DFT results

| Compound | Space group | System | Functional | Remark | Result |
|---|---|---|---|---|---|
| calcium iodide (0001)/Ca₄As₂O (101) interface | - | - | r2SCAN+rVV10 with HSE06 band edges | - | hole barrier from the film into the substrate -2.73 eV; electron barrier from the substrate into the film -0.312 eV |
| brookite (titanium(IV) oxide) | - | Oᵢ, at the chemical potential limit most favorable to the defect | r2SCAN with HSE06 band edges | further charges may be stable | defect formation energy with EF halfway between the VBM and CBM 2.89 eV |
| TlNiCl₃ | P6₃/mmc | - | r2SCAN+U | - | closest Ni–Cl contact distance 2.41 Å; closest Tl–Cl contact distance 3.44 Å |
| MgSc₂Ga | P4/mmm | - | HSE06 | - | DOS within ~0.2 eV of EF 0.587 states/eV per atom; average Fermi velocity 3.704 10⁵ m/s; arithmetic mean of the Voigt and Reuss shear moduli 40.96 GPa; Hill-averaged Young's modulus 102.0 GPa; C11 125.3 GPa; C12 15.89 GPa |
| AgScV2O7 | C2 | - | r2SCAN | - | largest longitudinal piezoelectric stress constant 0.34 C/m²; max. longitudinal piezo coefficient d 6.9 pC/N; maximum piezoelectric strain constant in shear 18.6 pC/N; magnitude of the piezoelectric charge constant under hydrostatic pressure 1.2 pC/N; maximum longitudinal piezoelectric voltage coefficient g33* 65.0 mV m/N; maximum k_t² 0.6 % |
| gallium phosphide/gallium arsenide heterojunction (substrate: GaAs₀.₈₁₂₅P₀.₁₈₇₅(001)) | - | - | HSE06 + SOC | - | electron barrier from the first layer into the second layer -0.00393 eV; hole barrier from the first layer into the second layer -0.364 eV; computed energy gap of the first layer 1.72 eV; computed energy gap of the second layer 1.35 eV |
| NbInF₃ | Pm3̄m | - | MACE-MPA-0 (machine-learned potential) | - | V/N 16.1 Å³/atom |
| HfSiO₄ (hafnium(IV) silicate) | Cmmm | - | HSE12s | - | computed direct gap Eg,dir 3.834 eV |